Calculated properties

We ran r2SCAN+rVV10 on monoclinic ZrW2O7 in P21/c, monoclinic and found that its conventional cell volume is 465.6 Å³, its number of formula units Z is 4 and its volume per atom is 11.64 Å³. When SiSn in Fm-3m is calculated with PBE, the conventional cell volume is 180.7 Å³ and the number of formula units Z is 4. When triclinic WMoO6 in P-1, triclinic is calculated with r2SCAN+U+rVV10, the conventional cell volume is 405.4 Å³ and the number of formula units Z is 4. When Tl2Ti2O7 in C2/m is calculated with PBEsol, the conventional cell volume is 320.3 Å³ and the number of formula units Z is 2. When tetragonal MnCuZn in I4mm, tetragonal is calculated with r2SCAN, the conventional cell volume is 79.92 Å³ and the number of formula units Z is 2. When SnMoSe4 in P-6m2 is calculated with rev-vdW-DF2, the conventional cell volume (6 atoms) is 137.8 Å³. When monoclinic Ag3BiS2Te2 in C2, monoclinic is calculated with HISS, the conventional cell volume is 464.8 Å³ and the number of formula units Z is 2. When tetragonal LiAgUF8 in I-4m2, tetragonal is calculated with HSE06, the conventional cell volume is 339.1 Å³ and the number of atoms in the cell is 22.